Calculated properties

disodium tellurite (Na2TeO3) (P21/c, No. 14), negative charge carriers (e⁻)
functional: r2SCAN+SOC
thermopower S with 1e+18 carriers/cm³ at 300 K: -586 μV K⁻¹
thermopower S with 1e+19 carriers/cm³ at 300 K: -389 μV K⁻¹
thermopower S with 1e+20 carriers/cm³ at 300 K: -199 μV K⁻¹
thermopower S with 1e+21 carriers/cm³ at 300 K: -59 μV K⁻¹

ordered MgSiAs1.5P0.5 (C2, No. 5), p-type conduction
functional: r2SCAN+SOC
thermopower S with 1e+18 carriers/cm³ at 300 K: 395 μV K⁻¹
thermopower S with 1e+19 carriers/cm³ at 300 K: 218 μV K⁻¹
thermopower S with 1e+20 carriers/cm³ at 300 K: 129 μV K⁻¹
thermopower S with 1e+21 carriers/cm³ at 300 K: 80 μV K⁻¹

ordered Rb0.5Li0.5BH4 (Cmc21, No. 36), p-type conduction
functional: r2SCAN+SOC
remark: The holes are so heavy that they may hop rather than move in bands, which the calculation assumes
thermopower S with 1e+18 carriers/cm³ at 300 K: 834 μV K⁻¹
thermopower S with 1e+19 carriers/cm³ at 300 K: 635 μV K⁻¹
thermopower S with 1e+20 carriers/cm³ at 300 K: 437 μV K⁻¹
thermopower S with 1e+21 carriers/cm³ at 300 K: 238 μV K⁻¹

tetragonal magnesium fluoride, negative charge carriers (e⁻)
functional: r2SCAN+SOC
thermopower S with 1e+18 carriers/cm³ at 300 K: -413 μV K⁻¹
thermopower S with 1e+19 carriers/cm³ at 300 K: -222 μV K⁻¹
thermopower S with 1e+20 carriers/cm³ at 300 K: -73 μV K⁻¹

Nb3 S6 Sn1 (P63/mcm, No. 193), p-type conduction
functional: r2SCAN+SOC
remark: The undoped crystal's own electrons and holes change the coefficient by 10 μV/K or more up to 10²¹ per cm³ at 300 K, up to 10²¹ at 600 K and up to 10²¹ at 900 K, and the second set's often at heavier doping and lower temperature too. Those values hang on the overlap, and on giving electrons and holes the same relaxation time. r2SCAN can close a real gap. HSE06 gives these bands no gap
thermopower S with 1e+18 carriers/cm³ at 300 K: 14 μV K⁻¹
thermopower S with 1e+19 carriers/cm³ at 300 K: 14 μV K⁻¹
thermopower S with 1e+20 carriers/cm³ at 300 K: 14 μV K⁻¹
thermopower S with 1e+21 carriers/cm³ at 300 K: 12 μV K⁻¹

S4 Se2 W3 (P3m1, No. 156), p-type conduction
functional: HSE06+SOC
thermopower S with 1e+18 carriers/cm³ at 300 K: 430 μV K⁻¹
thermopower S with 1e+19 carriers/cm³ at 300 K: 232 μV K⁻¹
thermopower S with 1e+20 carriers/cm³ at 300 K: 58 μV K⁻¹
thermopower S with 1e+21 carriers/cm³ at 300 K: 26 μV K⁻¹

Al2 Ca5 P6 (Pbam, No. 55), negative charge carriers (e⁻)
functional: HSE06+SOC
thermopower S with 1e+18 carriers/cm³ at 300 K: -463 μV K⁻¹
thermopower S with 1e+19 carriers/cm³ at 300 K: -270 μV K⁻¹
thermopower S with 1e+20 carriers/cm³ at 300 K: -114 μV K⁻¹
thermopower S with 1e+21 carriers/cm³ at 300 K: -11 μV K⁻¹

Ca1 F6 Mg1 Sr1 (P-31c, No. 163), p-type conduction
functional: HSE06+SOC
remark: The holes are so heavy that they may hop rather than move in bands, which the calculation assumes
thermopower S with 1e+18 carriers/cm³ at 300 K: 858 μV K⁻¹
thermopower S with 1e+19 carriers/cm³ at 300 K: 660 μV K⁻¹
thermopower S with 1e+20 carriers/cm³ at 300 K: 461 μV K⁻¹
thermopower S with 1e+21 carriers/cm³ at 300 K: 264 μV K⁻¹

Ag2 F7 Mg1 Sc1 (Imm2, No. 44), negative charge carriers (e⁻)
functional: r2SCAN+SOC
thermopower S with 1e+18 carriers/cm³ at 300 K: -429 μV K⁻¹
thermopower S with 1e+19 carriers/cm³ at 300 K: -237 μV K⁻¹
thermopower S with 1e+20 carriers/cm³ at 300 K: -82 μV K⁻¹

cubic perovskite rubidium magnesium fluoride (Pm-3m, No. 221), p-type conduction
functional: r2SCAN+SOC
thermopower S with 1e+18 carriers/cm³ at 300 K: 809 μV K⁻¹
thermopower S with 1e+19 carriers/cm³ at 300 K: 611 μV K⁻¹
thermopower S with 1e+20 carriers/cm³ at 300 K: 413 μV K⁻¹
thermopower S with 1e+21 carriers/cm³ at 300 K: 218 μV K⁻¹

Mg3 S1 Se2 (Immm, No. 71), negative charge carriers (e⁻)
functional: r2SCAN+SOC
thermopower S with 1e+18 carriers/cm³ at 300 K: -445 μV K⁻¹
thermopower S with 1e+19 carriers/cm³ at 300 K: -251 μV K⁻¹
thermopower S with 1e+20 carriers/cm³ at 300 K: -91 μV K⁻¹
thermopower S with 1e+21 carriers/cm³ at 300 K: -23 μV K⁻¹

HfO2 (P42/nmc), holes
functional: r2SCAN+SOC
thermopower S with 1e+18 carriers/cm³ at 300 K: 787 μV K⁻¹
thermopower S with 1e+19 carriers/cm³ at 300 K: 589 μV K⁻¹
thermopower S with 1e+20 carriers/cm³ at 300 K: 392 μV K⁻¹
thermopower S with 1e+21 carriers/cm³ at 300 K: 206 μV K⁻¹

ammonium tetrafluorogallate (NH4GaF4) (I4/mcm, No. 140), negative charge carriers (e⁻)
functional: HSE06+SOC
thermopower S with 1e+18 carriers/cm³ at 300 K: -409 μV K⁻¹
thermopower S with 1e+19 carriers/cm³ at 300 K: -218 μV K⁻¹
thermopower S with 1e+20 carriers/cm³ at 300 K: -71 μV K⁻¹

luzonite-type InGa3P4 (P-43m), holes
functional: r2SCAN+SOC
thermopower S with 1e+18 carriers/cm³ at 300 K: 520 μV K⁻¹
thermopower S with 1e+19 carriers/cm³ at 300 K: 326 μV K⁻¹
thermopower S with 1e+20 carriers/cm³ at 300 K: 158 μV K⁻¹
thermopower S with 1e+21 carriers/cm³ at 300 K: 46 μV K⁻¹

F4 Sr1 (C2/m, No. 12), negative charge carriers (e⁻)
functional: HSE06+SOC
remark: The electrons are so heavy that they may hop rather than move in bands, which the calculation assumes
thermopower S with 1e+18 carriers/cm³ at 300 K: -895 μV K⁻¹
thermopower S with 1e+19 carriers/cm³ at 300 K: -696 μV K⁻¹
thermopower S with 1e+20 carriers/cm³ at 300 K: -498 μV K⁻¹
thermopower S with 1e+21 carriers/cm³ at 300 K: -298 μV K⁻¹

Ga1 Mg1 N1 (P4/nmm, No. 129), p-type conduction
functional: r2SCAN+SOC
remark: The undoped crystal's own electrons and holes change the coefficient by 10 μV/K or more up to 10²¹ per cm³ at 300 K, up to 10²¹ at 600 K and up to 10²¹ at 900 K, and the second set's often at heavier doping and lower temperature too. Those values, of which some even have their sign reversed, hang on the overlap, and on giving electrons and holes the same relaxation time. r2SCAN can close a real gap
thermopower S with 1e+18 carriers/cm³ at 300 K: -1 μV K⁻¹
thermopower S with 1e+19 carriers/cm³ at 300 K: -1 μV K⁻¹
thermopower S with 1e+20 carriers/cm³ at 300 K: -1 μV K⁻¹
thermopower S with 1e+21 carriers/cm³ at 300 K: -2 μV K⁻¹

1T-TiSe2 (P-3m1), electrons
functional: r2SCAN+SOC
remark: The undoped crystal's own electrons and holes change the coefficient by 10 μV/K or more up to 10²¹ per cm³ at 300 K, up to 10²¹ at 600 K and up to 10²¹ at 900 K, and the second set's often at heavier doping and lower temperature too. Those values hang on the overlap, and on giving electrons and holes the same relaxation time. r2SCAN can close a real gap. HSE06 gives these bands no gap
thermopower S with 1e+18 carriers/cm³ at 300 K: -15 μV K⁻¹
thermopower S with 1e+19 carriers/cm³ at 300 K: -15 μV K⁻¹
thermopower S with 1e+20 carriers/cm³ at 300 K: -18 μV K⁻¹
thermopower S with 1e+21 carriers/cm³ at 300 K: -33 μV K⁻¹

beta-sodium tetrahydroborate (P42/nmc, No. 137), p-type conduction
functional: r2SCAN+SOC
thermopower S with 1e+18 carriers/cm³ at 300 K: 669 μV K⁻¹
thermopower S with 1e+19 carriers/cm³ at 300 K: 471 μV K⁻¹
thermopower S with 1e+20 carriers/cm³ at 300 K: 278 μV K⁻¹
thermopower S with 1e+21 carriers/cm³ at 300 K: 119 μV K⁻¹

bismuth(III) sulfide (Bi2S3) (R-3m, No. 166), negative charge carriers (e⁻)
functional: r2SCAN+SOC
remark: The undoped crystal's own electrons and holes change the coefficient by 10 μV/K or more up to 10¹⁸ per cm³ at 600 K and up to 10¹⁹ at 900 K, and the second set's often at heavier doping and lower temperature too. Those values hang on the gap, and on giving electrons and holes the same relaxation time. r2SCAN usually makes a gap too narrow. HSE06 gives these bands a gap of 0.61 eV
thermopower S with 1e+18 carriers/cm³ at 300 K: -332 μV K⁻¹
thermopower S with 1e+19 carriers/cm³ at 300 K: -156 μV K⁻¹
thermopower S with 1e+20 carriers/cm³ at 300 K: -57 μV K⁻¹

WC-type zirconium monotelluride, negative charge carriers (e⁻)
functional: r2SCAN+SOC
remark: The undoped crystal's own electrons and holes change the coefficient by 10 μV/K or more up to 10²⁰ per cm³ at 300 K, up to 10²¹ at 600 K and up to 10²¹ at 900 K, and the second set's often at heavier doping and lower temperature too. Those values, of which some even have their sign reversed, hang on the overlap, and on giving electrons and holes the same relaxation time. r2SCAN can close a real gap. HSE06 gives these bands no gap
thermopower S with 1e+18 carriers/cm³ at 300 K: 38 μV K⁻¹
thermopower S with 1e+19 carriers/cm³ at 300 K: 38 μV K⁻¹
thermopower S with 1e+20 carriers/cm³ at 300 K: 30 μV K⁻¹
thermopower S with 1e+21 carriers/cm³ at 300 K: -67 μV K⁻¹

C3H4AgN3 (Pna21, No. 33), negative charge carriers (e⁻)
functional: HSE06+SOC
thermopower S with 1e+18 carriers/cm³ at 300 K: -613 μV K⁻¹
thermopower S with 1e+19 carriers/cm³ at 300 K: -417 μV K⁻¹
thermopower S with 1e+20 carriers/cm³ at 300 K: -237 μV K⁻¹
thermopower S with 1e+21 carriers/cm³ at 300 K: -94 μV K⁻¹

HgIn4P4S (R3m), electrons
functional: HSE06+SOC
thermopower S with 1e+18 carriers/cm³ at 300 K: -197 μV K⁻¹
thermopower S with 1e+19 carriers/cm³ at 300 K: -64 μV K⁻¹

Ba1 O3 Sn2 (C2/c, No. 15), p-type conduction
functional: HSE06+SOC
thermopower S with 1e+18 carriers/cm³ at 300 K: 544 μV K⁻¹
thermopower S with 1e+19 carriers/cm³ at 300 K: 346 μV K⁻¹
thermopower S with 1e+20 carriers/cm³ at 300 K: 155 μV K⁻¹
thermopower S with 1e+21 carriers/cm³ at 300 K: 32 μV K⁻¹

Mg3In2S6 (R3), electrons
functional: HSE06+SOC
thermopower S with 1e+18 carriers/cm³ at 300 K: -331 μV K⁻¹
thermopower S with 1e+19 carriers/cm³ at 300 K: -150 μV K⁻¹
thermopower S with 1e+20 carriers/cm³ at 300 K: -41 μV K⁻¹

HgCdOSe (Pca21), electrons
functional: r2SCAN+SOC
remark: The undoped crystal's own electrons and holes change the coefficient by 10 μV/K or more up to 10¹⁸ per cm³ at 300 K, up to 10¹⁹ at 600 K and up to 10¹⁹ at 900 K, and the second set's often at heavier doping and lower temperature too. Those values hang on the overlap, and on giving electrons and holes the same relaxation time. r2SCAN can close a real gap. HSE06 gives these bands a gap of 0.16 eV
thermopower S with 1e+18 carriers/cm³ at 300 K: -39 μV K⁻¹
thermopower S with 1e+19 carriers/cm³ at 300 K: -44 μV K⁻¹
thermopower S with 1e+20 carriers/cm³ at 300 K: -20 μV K⁻¹

Mg3V2O8 (R-3m), electrons
functional: r2SCAN+SOC
remark: The electrons are so heavy that they may hop rather than move in bands, which the calculation assumes
thermopower S with 1e+18 carriers/cm³ at 300 K: -828 μV K⁻¹
thermopower S with 1e+19 carriers/cm³ at 300 K: -630 μV K⁻¹
thermopower S with 1e+20 carriers/cm³ at 300 K: -431 μV K⁻¹
thermopower S with 1e+21 carriers/cm³ at 300 K: -234 μV K⁻¹

P3 Rh1 Si3 (P21, No. 4), p-type conduction
functional: r2SCAN+SOC
thermopower S with 1e+18 carriers/cm³ at 300 K: 582 μV K⁻¹
thermopower S with 1e+19 carriers/cm³ at 300 K: 384 μV K⁻¹
thermopower S with 1e+20 carriers/cm³ at 300 K: 192 μV K⁻¹
thermopower S with 1e+21 carriers/cm³ at 300 K: 51 μV K⁻¹

Ba1 Ga1 H5 (P21, No. 4), p-type conduction
functional: r2SCAN+SOC
thermopower S with 1e+18 carriers/cm³ at 300 K: 496 μV K⁻¹
thermopower S with 1e+19 carriers/cm³ at 300 K: 301 μV K⁻¹
thermopower S with 1e+20 carriers/cm³ at 300 K: 127 μV K⁻¹
thermopower S with 1e+21 carriers/cm³ at 300 K: 46 μV K⁻¹

Al1 K1 Te2 (I4/mcm, No. 140), p-type conduction
functional: HSE06+SOC
thermopower S with 1e+18 carriers/cm³ at 300 K: 574 μV K⁻¹
thermopower S with 1e+19 carriers/cm³ at 300 K: 378 μV K⁻¹
thermopower S with 1e+20 carriers/cm³ at 300 K: 194 μV K⁻¹
thermopower S with 1e+21 carriers/cm³ at 300 K: 52 μV K⁻¹

Al1 Nb3 O24 P6 (R3, No. 146), negative charge carriers (e⁻)
functional: HSE06+SOC
remark: The electrons are so heavy that they may hop rather than move in bands, which the calculation assumes
thermopower S with 1e+18 carriers/cm³ at 300 K: -713 μV K⁻¹
thermopower S with 1e+19 carriers/cm³ at 300 K: -515 μV K⁻¹
thermopower S with 1e+20 carriers/cm³ at 300 K: -317 μV K⁻¹
thermopower S with 1e+21 carriers/cm³ at 300 K: -121 μV K⁻¹

Ge1 Hf1 Te1 (P4/nmm, No. 129), negative charge carriers (e⁻)
functional: HSE06+SOC
thermopower S with 1e+21 carriers/cm³ at 300 K: 2 μV K⁻¹

lithium pyroarsenate (Li4As2O7) (P-1, No. 2), p-type conduction
functional: HSE06+SOC
remark: The holes are so heavy that they may hop rather than move in bands, which the calculation assumes
thermopower S with 1e+18 carriers/cm³ at 300 K: 721 μV K⁻¹
thermopower S with 1e+19 carriers/cm³ at 300 K: 522 μV K⁻¹
thermopower S with 1e+20 carriers/cm³ at 300 K: 325 μV K⁻¹
thermopower S with 1e+21 carriers/cm³ at 300 K: 135 μV K⁻¹